Computed values

Compound; Symmetry; Functional; Result
MgCu2; Fd-3m; r²SCAN; partial DOS of Cu 3d states at EF per eV and Cu atom 0.10
Pd3Se2; C2/c; r²SCAN; "partial DOS of Pd 4d states at EF per eV and Pd atom 0.60; partial DOS of Se 4p states at EF per eV and Se atom 0.70"
Sc8As3Te4Se; R-3m; r²SCAN; "partial DOS of Sc 3d states at EF per eV and Sc atom 0.79; partial DOS of As 4s states at EF per eV and As atom 0.005; partial DOS of As 4p states at EF per eV and As atom 0.043; partial DOS of Te 5s states at EF per eV and Te atom 0.004; partial DOS of Te 5p states at EF per eV and Te atom 0.072; partial DOS of Se 4p states at EF per eV and Se atom 0.040"
MgIrBi; F-43m; r²SCAN; "partial DOS of Ir 5d states at EF per eV and Ir atom 0.85; partial DOS of Bi 6s states at EF per eV and Bi atom 0.11; partial DOS of Bi 6p states at EF per eV and Bi atom 0.63"
Ti2Pd2Zn3; C2/m; r²SCAN; "partial DOS of Ti 3d states at EF per eV and Ti atom 0.74; partial DOS of Pd 4d states at EF per eV and Pd atom 0.12; partial DOS of Zn 3d states at EF per eV and Zn atom 0.006"
Zr2Ga; I4/mcm; r²SCAN; "partial DOS of Zr 4d states at EF per eV and Zr atom 0.99; partial DOS of Ga 4s states at EF per eV and Ga atom 0.018; partial DOS of Ga 4p states at EF per eV and Ga atom 0.32"
Ti2VTe6; C2/m; r²SCAN+rVV10; "partial DOS of Ti 3d states at EF per eV and Ti atom 0.31; partial DOS of V 3d states at EF per eV and V atom 0.75; partial DOS of Te 5s states at EF per eV and Te atom 0.006; partial DOS of Te 5p states at EF per eV and Te atom 0.21"
CoNi14As; Amm2; r²SCAN; "partial DOS of Co 3d states at EF per eV and Co atom 1.00; partial DOS of Ni 3d states at EF per eV and Ni atom 1.04; partial DOS of As 4s states at EF per eV and As atom 0.070; partial DOS of As 4p states at EF per eV and As atom 0.28"
ThIr2Ge2; P4/nmm; r²SCAN; "partial DOS of Th 6d states at EF per eV and Th atom 1.03; partial DOS of Th 5f states at EF per eV and Th atom 0.30; partial DOS of Ir 5d states at EF per eV and Ir atom 0.34; partial DOS of Ge 4s states at EF per eV and Ge atom 0.044; partial DOS of Ge 4p states at EF per eV and Ge atom 0.26"
Sr2Zn7Ga; P-4m2; r²SCAN; "partial DOS of Sr 4d states at EF per eV and Sr atom 0.82; partial DOS of Zn 3d states at EF per eV and Zn atom 0.008; partial DOS of Ga 4s states at EF per eV and Ga atom 0.053; partial DOS of Ga 4p states at EF per eV and Ga atom 0.52"
Zr3Te; P4_2/n; r²SCAN; "partial DOS of Zr 4d states at EF per eV and Zr atom 0.86; partial DOS of Te 5s states at EF per eV and Te atom 0.011; partial DOS of Te 5p states at EF per eV and Te atom 0.052"
Mn3Pd5; P4/mmm; r²SCAN; "partial DOS of Mn 3d states at EF per eV and Mn atom 0.12; partial DOS of Pd 4d states at EF per eV and Pd atom 0.15"
Ti4Co3; R-3; r²SCAN; "partial DOS of Ti 3d states at EF per eV and Ti atom 0.88; partial DOS of Co 3d states at EF per eV and Co atom 0.24"
Cs3U2NpSe9; P-3m1; r²SCAN+rVV10; "partial DOS of U 6d states at EF per eV and U atom 0.007; partial DOS of U 5f states at EF per eV and U atom 0.18; partial DOS of Np 6d states at EF per eV and Np atom 0.015; partial DOS of Np 5f states at EF per eV and Np atom 0.58; partial DOS of Se 4p states at EF per eV and Se atom 0.44"
Pt2TaGa; P6_3/mmc; r²SCAN; "partial DOS of Pt 5d states at EF per eV and Pt atom 0.43; partial DOS of Ta 5d states at EF per eV and Ta atom 1.09; partial DOS of Ga 4s states at EF per eV and Ga atom 0.038; partial DOS of Ga 4p states at EF per eV and Ga atom 0.38"
VIrPtZn; P4mm; r²SCAN; "partial DOS of V 3d states at EF per eV and V atom 0.74; partial DOS of Ir 5d states at EF per eV and Ir atom 0.26; partial DOS of Pt 5d states at EF per eV and Pt atom 0.25; partial DOS of Zn 3d states at EF per eV and Zn atom 0.009"